Calculations on scheelite-type BaMoO<sub>4</sub> with r²SCAN yield a Fröhlich-model mass m* of valence-band holes of 4.3 m_0 and a m<sub>e</sub>* (Fröhlich model) of 3.0 m_0.